Simulation summary

[r2SCAN+rVV10] VMoNF5 (space group No. 7): net magnetization = 0.38 Bohr magnetons per atom
[r²SCAN] β1-Ni3Si, +1.6% strain applied along the [111] axis: minimum optical phonon frequency ω_min at the Γ point (imaginary modes negative) = 202.8 cm⁻¹